Simulation summary

Calculations on La2CuAu intermetallic (space group P21/m) with DFT-r2SCAN yield a permittivity at 633 nm (ε1) of -9.4 and a permittivity at 633 nm (ε2) of 12.

Calculations on CuZn2AlS4 (copper zinc aluminum sulfide) (space group I-42m) with DFT-HSE06 yield an electronic permittivity of 5.31, a refractive index of 2.30, a birefringence of 0.008, a reflectance below the gap of 0.156 and an electronic polarisability of 21.4 Å³ per formula unit.

With r2SCAN and r2SCAN+rVV10, we obtain for K2PtSe2 (potassium platinum selenide) (space group Immm) a highest polar longitudinal frequency of 233 cm-1.

With DFT-r2SCAN, we obtain for Ca2Rh2In intermetallic (space group Immm) a bulk modulus of 78 GPa.

With DFT-HSE06, we obtain for Ba4MgRe2O12 (barium magnesium rhenium oxide) (space group R3m) a computed band gap of 3.42 eV.

Calculations on RbUI6 (rubidium uranium iodide) (space group R-3) with r2SCAN+rVV10 yield an energy of formation of -1.14 eV/atom.

With r2SCAN+rVV10, we obtain for TeSe5 (space group C2) (at 300 K) a median speed (heat carriers along the best direction) of 1.5 km/s and a median lifetime (heat carriers along the best direction) of 8.6 ps.

With DFT-r2SCAN, we obtain for LuMoO4Br (space group P-1) a strongest infrared line of 722 cm-1, a strongest infrared line's intensity of 1434 km/mol, a total infrared intensity of 5601 km/mol and a highest polar longitudinal frequency of 981 cm-1.

Calculations on Y5AgS8 (space group I-4) with DFT-r2SCAN yield a field gradient Vzz (Ag) of 6.80 ×10²¹ V/m² and a field gradient's asymmetry (Ag) of 0.00.

Calculations on Ba1 Ce1 O6 Sr1 Zr1 (space group P-1) with r2SCAN+SOC yield a valence spin splitting of 0.00 meV, a valence spin splitting coefficient α of 0.00 eV Å, a conduction spin splitting of 0.00 meV and a conduction spin splitting coefficient α of 0.00 eV Å.

With r2SCAN, harmonic, we obtain for CaNiCo2O6 (calcium nickel cobalt oxide) (space group Cm) a lowest optical phonon at Γ (negative if imaginary) by r2SCAN of 159 cm⁻¹, a highest phonon at Γ without the LO shift by r2SCAN of 637 cm⁻¹, a lowest phonon among the waves that double the cell (negative if imaginary) by r2SCAN of 53 cm⁻¹, a most imaginary phonon (negative, or 0 if there is none) by r2SCAN of 0 cm⁻¹, a top of the phonon spectrum by r2SCAN of 680 cm⁻¹ and a mean phonon frequency by r2SCAN of 435 cm⁻¹.

Calculations on Ti2SnO6 (space group C2/m) with DFT-r2SCAN yield a bulk modulus of 181 GPa.

With MS2, we obtain for B1 K1 O2 (space group R-3c) a computed band gap of 4.54 eV.

With DFT-HSE06, we obtain for LuZn3P3 (lutetium zinc phosphide) (space group P63/mmc) a computed least direct gap of 2.09 eV, a computed band gap with spin-orbit coupling of 0.96 eV, a density of 5.71 g/cm³ and an energy above competing phases of -1 meV/atom.

Calculations on As1 O2 (space group Pnma) with r2SCAN+rVV10 yield an energy of formation of -1.28 eV/atom. In the lab, As2O4 (phase not stated) shows a formation enthalpy of -734.8 kJ/mol (298 K).

With DFT-r2SCAN, we obtain for CaCu4Al6 intermetallic (space group P-6m2) an elastic constant (C11) of 154 GPa, an elastic constant (C12) of 83.4 GPa, an elastic constant (C13) of 59.0 GPa, an elastic constant (C33) of 187 GPa and an elastic constant (C44) of 66.0 GPa.